DFT results

Compound, Space group, Case, Theory, Remark, Result
HfRuSb, F-43m, -, r²SCAN, -, net magnetic moment μ 0.00 μ_B/atom
Li2Ni5ZnAl2, "R3m, No. 160", -, "PET-OMat, Reuss's bound at 300 K (on a structure that the potential relaxed and DFT didn't)", -, MLIP-predicted bulk modulus (Reuss average) at 300 K 118 GPa
CaMgGe2O6, R-3, -, PBE, -, E_form -2.17 eV per atom
B2 ZrRu, -, -, PBEsol, -, electrical resistivity at 300 K 6.4 μΩ-cm
MnNi4Ge, "C2/m, No. 12", -, r2SCAN+rVV10, -, net magnetic moment μ 0.00 μ_B/atom
MgNiP, "Pnma, No. 62", (210) face, "PET-MAD, on a structure that it relaxed and DFT didn't", -, E_ads(H) (MLIP relaxation and energy) -0.34 eV; OH adsorption energy from relaxation with a machine-learned potential -0.94 eV; adsorption energy difference E_ads(H) − E_ads(OH) from MLIP relaxations 0.60 eV
NiBrCl2, "P-1, No. 2", -, r2SCAN+rVV10, the magnetic order is undecided, maximum local moment m_max 1.59 μ_B; magnetic polarization J 0.24 T; energetic preference for ferromagnetism over the lowest-lying alternative ordering 0.0 meV per magnetic atom
Cs2MgF4, I4/mmm, -, r²SCAN, -, theoretical density 4.72 g/cc; formation energy with respect to competing phases 3 meV/atom; cohesive energy Ec 4.28 eV per atom